DFT-r2SCAN predicts that Ru₂MgO₆ (space group P4₂/mnm, #136) has a net magnetic moment of 0.00 μB per formula unit. DFT-PBEsol predicts that InCa₂N (space group Cmcm, #63) has a total magnetic moment of 0.00 μB per formula unit.